Calculated properties

- lead(II) chloride (PbCl2) in P2_1/m: vdW-DF2 lowest optical phonon at the zone centre (negative if imaginary) 38.78 cm⁻¹
- MgAs2 in I4_122, positive charge carriers (holes): HSE06+SOC Seebeck coefficient at 900 K (doping 1e+18 per cm³) 584 μV/K, Seebeck coefficient at 900 K (doping 1e+19 per cm³) 389 μV/K, Seebeck coefficient at 900 K (doping 1e+20 per cm³) 220 μV/K, Seebeck coefficient at 900 K (doping 1e+21 per cm³) 141 μV/K